First-principles data

Calculations on Cl3Sc2 (C2/m) with r²SCAN+rVV10 yield a distance to the convex hull of 0.0 meV atom⁻¹, a cohesive energy of 4.56 eV per atom and a crystal density of 2.75 g cm⁻³. With r2SCAN, we obtain for CoGa4Mg (Pmma) an interband ε2 at 3 eV of 29 and an interband ε2 at 5 eV of 8.0. With r²SCAN+rVV10 with HSE06 band edges, we obtain for the cubic InSb(110)/C-type Pr2O3(110) interface (remark: 4f levels left out) a hole barrier from InSb into Pr2O3 of 2.28 eV and an electron barrier from Pr2O3 into InSb of -2.68 eV. With r²SCAN+rVV10, we obtain for Cs2AgCmBr6 (Fm-3m) an EFG Vzz (Cs) of 0.00 ×10²¹ V/m², an EFG Vzz (Ag) of 0.00 ×10²¹ V/m², a Cm EFG Vzz of 0.00 ×10²¹ V/m², an EFG Vzz (Br) of 12.0 ×10²¹ V/m², a ηQ(Br) of 0.00 and a Br quadrupolar coupling magnitude of 89.9 MHz. With r2SCAN, we obtain for Cr5Rh6Sb (C2/m) a number of 5p electrons per antimony atom in filled states of 3.3 and an EF-referenced center of mass of the occupied Sb 5p partial DOS of -4.93 eV. With r²SCAN + SOC, we obtain for MgCoTeO6 (P-31c) an orbital moment of Co with magnetisation in the [0.15 0 1] direction of 0.010 μ_B and an orbital moment of Co with magnetisation in the [1 0 −0.04] direction of 0.050 μ_B. With HSE06 + SOC, we obtain for p-type transport in titanite-type AlCaO5Ta a Seebeck coefficient at 900 K and a carrier concentration of 1e+18 cm⁻³ of 821 uV/K, a Seebeck coefficient at 900 K and a carrier concentration of 1e+19 cm⁻³ of 622 uV/K, a Seebeck coefficient at 900 K and a carrier concentration of 1e+20 cm⁻³ of 424 uV/K and a Seebeck coefficient at 900 K and a carrier concentration of 1e+21 cm⁻³ of 230 uV/K. Calculations on Ba3Ni6V2O8(AsO4)4 (P1) with r²SCAN+U yield a C45 of -1.6 GPa, a C46 of -0.6 GPa and a C56 of -5.1 GPa.